Simulation summary

Task: estimate the rev-vdW-DF2 result for GaB$_{5}$N$_{3}$As$_{3}$ [P$\bar{6}$m2].
Answer: volume of the unit cell 166.5 Å³ and number of formula units Z 1

Q: What does r²SCAN give for Th$_{3}$CdN [Pm$\bar{3}$m]?
A: The volume of the unit cell (Z = 1) is 125.4 Å³.

Task: estimate the HSEsol+SOC result for ZnSb2 [Pna21].
Answer: volume of the unit cell 364.7 Å³ and number of atoms in the cell 12

Q: What does SevenNet-l3i5 (machine-learned potential) give for KRb2F3 [I4/mmm]?
A: The volume of the unit cell is 359.6 Å³ and the number of formula units Z is 2.

Q: What does r²SCAN give for BaSr$_{3}$Cd$_{4}$Bi$_{4}$S$_{2}$ [Amm2]?
A: The volume of the unit cell (28 atoms) is 902.0 Å³ and the volume per atom is 32.21 Å³.

Q: What does r²SCAN+U give for KMn$_{2}$O$_{4}$ [P1]?
A: The volume of the unit cell is 94.29 Å³, the number of formula units Z is 1 and the volume per atom is 13.47 Å³.

Q: What does SevenNet-0+D3(BJ) (machine-learned potential) give for Li$_{4}$GeS$_{4}$ [Cmcm]?
A: The volume of the unit cell (36 atoms) is 643.9 Å³.

Task: estimate the PET-OMAD-S (machine-learned potential) result for Cd2Sn2AsP3 [Fmm2].
Answer: volume of the unit cell 822.5 Å³ and number of formula units Z 4

Q: What does SevenNet-0 (machine-learned potential) give for ordered Sc$_{0.5}$Al$_{0.5}$N [Pna2$_{1}$] (remark: doubtful: it relaxed to a cell whose proportions differ from the given one's by over 8%)?
A: The volume of the unit cell is 198.4 Å³ and the number of atoms in the cell is 16.

Task: estimate the r²SCAN+U result for KPu$_{2}$Cl$_{7}$ [Cmmm].
Answer: volume of the unit cell (Z = 2) 658.0 Å³

Q: What does CHGNet 0.3.0 (machine-learned potential) give for 4H-Si?
A: The volume of the unit cell (8 atoms) is 162.7 Å³.

Task: estimate the r²SCAN result for TaCoSi [Pnma].
Answer: volume of the unit cell 156.1 Å³ and number of atoms in the cell 12